Calculated properties

formula	functional	remark	average Z*(O) [e]	average Z*(Si) [e]	average Z*(Sr) [e]
non-crystalline 74SiO2-26SrO (mol%)	r2SCAN+rVV10	a learned potential made the glass	-1.69	3.12	2.41